Calculated properties

hexagonal Lu<sub>2</sub>NS [P6<sub>3</sub>/mmc, hexagonal] by the bands' velocities (r2SCAN, with PBEsol's spin-orbit correction) => ω<sub>p</sub> (r2SCAN + SOC correction, if any) 4.17 eV
tetragonal ZrSiPo [P4/nmm, tetragonal], spin-orbit: if heavy by the bands' velocities (r2SCAN, with PBEsol's spin-orbit correction) => ω<sub>p</sub> (r2SCAN + SOC correction, if any) 3.15 eV
Hf2ZnN [Cmcm] by the bands' velocities (r2SCAN, with PBEsol's spin-orbit correction) => ω<sub>p</sub> (r2SCAN + SOC correction, if any) 3.37 eV